First-principles data

DFT-LDA gives Ba2SrSnN in R-3m, rhombohedral a volume of 29.5 Å³/atom.